Calculated properties

formula	symmetry	system	functional	mean lattice thermal conductivity in r2SCAN at 300 K [W/(m K)]	lattice thermal conductivity in its worst direction at 300 K by the Boltzmann equation in r2SCAN [W/(m K)]	ratio of the best direction's lattice thermal conductivity to the worst's at 300 K by the Boltzmann equation in r2SCAN	mean width of the phonons, as a share of their frequency, at 300 K by the Boltzmann equation in r2SCAN [%]	share of the lattice thermal conductivity that is tunnelling between modes at 300 K by the Boltzmann equation in r2SCAN [%]
RbBaSb	P63/mmc, No. 194	temperature: 300	Boltzmann equation in r²SCAN	0.98	0.96	1.05	3.60	9.00
potassium hexafluoronickelate	P63mc, No. 186	temperature: 300	Boltzmann equation in r²SCAN	0.94	0.80	1.25	7.00	22.00